compound, space group, experiment, theory, remark, formation energy [eV/atom]
monoclinic ZrO2, No. 14, "formation enthalpy -1100 kJ/mol (monoclinic, 298 K)", vdW-DF-cx, -, -3.58
CuSCN, Pbca, -, optB86b-vdW, -, 0.16
Ba2As, Fm-3m, -, PET-OMAD-S (machine-learned potential), -, -0.85
Ti3WO8, No. 71, -, DFT-PBEsol, doubtful, -2.81